Simulation summary

rhombohedral ordered Ga0.5In0.5N (R-3m) by vdW-DF2 => mean atomic volume 12.7 Å³/atom
Cu3Au-type LiAu3 by phonons alone in PBEsol, at 300 K => electron MFP at room temperature 21.4 nm
MgNbS2Cl (P3m1) by HSE => theoretical E_g (direct) 1.75 eV
orthorhombic ScHfBr4F2 (Cmmm) by r²SCAN+rVV10 => mean atomic volume 24.6 Å³/atom
W2ReSi2 (P4/mbm) by PET-OMAD, quasi-harmonic to first order (on a structure that the potential relaxed and DFT didn't) => average linear thermal expansion coefficient at room temperature (machine-learning potential) 3.0 ×10⁻⁶ K⁻¹, mean α_L (ML potential, 300–1000 K) 3.4 ×10⁻⁶ K⁻¹, mean Grüneisen constant at room temperature using a machine-learned force field 0.91, linear thermal expansion coefficient along the a axis at room temperature from a machine-learning potential 4.4 ×10⁻⁶ K⁻¹, coefficient of thermal expansion in the b direction at room temperature calculated with a machine learning interatomic potential 4.4 ×10⁻⁶ K⁻¹, α_c (300 K, MLIP) 0.0 ×10⁻⁶ K⁻¹
Ir2P (Fm-3m), (111) surface, 6.5 Å film by DFT-LDA => work function φ 4.67 eV
hexagonal Gd-Al compound GdAl2 (P6_3/mmc) by r²SCAN => ΔH_f -0.55 eV atom⁻¹
tetragonal titanium selenide TiSe2 (I4_1/amd) by GGA-PBEsol => lowest zone-center optical phonon frequency (negative if imaginary) 53.89 cm-1